compound  symmetry  method  remark  result
Tl5AuCl4  I4/m  r2SCAN+rVV10  -  unit-cell volume 606.4 Å³; number of formula units Z 2
ordered Hg0.25Mg0.5Zn0.25Te  Pmm2  HSE  -  unit cell volume 262.8 Å³; number of atoms in the cell 8; volume per atom 32.85 Å³
MgZnO2  R-3m  SevenNet-0 (machine-learned potential)  -  unit-cell volume (hexagonal axes) 119.1 Å³; number of atoms in the cell 12
rubidium beryllium fluoroborate (RbBe2(BO3)F2)  R32  r²SCAN  -  volume of the unit cell (hexagonal axes, Z = 3) 337.2 Å³; volume per atom 12.49 Å³
Ca3GeO5  P63mc  r²SCAN  -  unit cell volume 257.6 Å³; number of formula units Z 2
TiNbCo4  Pmma  PET-OMat-S (machine-learned potential)  -  volume of the unit cell 149.3 Å³; number of formula units Z 2
CoPtAgAl3  P4mm  PET-OMat-S (machine-learned potential)  -  cell volume 85.95 Å³; number of formula units Z 1
Mo6GeSi  Pm-3  TPSS  -  unit cell volume 118.6 Å³; number of formula units Z 1
ordered Mg0.5Hg0.5Te  P-4m2  GGA-PBEsol  -  conventional cell volume 136.1 Å³; number of atoms in the cell 4
niccolite (nickel arsenide)  -  GGA-PBEsol  -  volume of the conventional unit cell 55.43 Å³; number of atoms in the cell 4
NpS  Fm-3m  GGA-PBEsol  -  unit cell volume 157.0 Å³; number of atoms in the cell 8
K2PdP2  Cmcm  r2SCAN+rVV10  -  volume of the unit cell 512.8 Å³; number of formula units Z 4
La2OS2  P4/nmm  r2SCAN+D3(BJ)  -  conventional cell volume (10 atoms) 239.5 Å³
Mn4VFeSi2N2  I422  GGA-PBEsol  doubtful  volume of the unit cell (Z = 2) 204.6 Å³
ordered YSc1.5Al0.5InN4  Pmm2  GGA-PBE  -  unit cell volume 198.1 Å³; number of atoms in the cell 16
ordered In0.2Ga0.8P0.8Sb0.2  Imm2  HSE  -  volume of the unit cell (20 atoms) 456.6 Å³